ScPO4 (P21/c)
functional: PBEsol
volume of the unit cell: 110.8 Å³
number of atoms in the cell: 12

Ag3Tc4O16 (P-4)
functional: r2SCAN
volume of the unit cell (Z = 1): 320.2 Å³

IrRh$_2$ (I4/mmm)
functional: PET-OMat-S (machine-learned potential)
volume of the unit cell (Z = 2): 85.18 Å³

Li4MgGa2SnO8 (P43212)
functional: r2SCAN
volume of the unit cell (Z = 4): 593.9 Å³
volume per atom: 9.280 Å³

ZnSiSb$_2$ (R3m)
functional: r2SCAN+rVV10
volume of the unit cell (hexagonal axes): 328.0 Å³
number of atoms in the cell: 12

Ti$_3$Sn (Cmcm)
functional: r2SCAN
volume of the unit cell (16 atoms): 285.2 Å³

Hf2Ti2N (Cmmm)
functional: HSE06
volume of the unit cell: 165.5 Å³
number of formula units Z: 2

Ga$_2$S$_2$Te (I4$_1$md)
functional: PBE
volume of the unit cell: 540.3 Å³
number of atoms in the cell: 20

Al$_8$P$_4$Sb$_3$As (R3m)
functional: PBEsol
volume of the unit cell (hexagonal axes): 1146 Å³
number of formula units Z: 3

P$_2$S$_3$ (P2$_1$/c)
functional: r2SCAN+rVV10
volume of the unit cell (60 atoms): 1369 Å³
volume per atom: 22.82 Å³

MgTe (P4/nmm)
functional: rev-vdW-DF2
volume of the unit cell (Z = 2): 123.3 Å³

GeTiO$_4$ (Cmmm)
functional: rigid-ion Morse (force field)
volume of the unit cell (Z = 2): 119.1 Å³
volume per atom: 9.924 Å³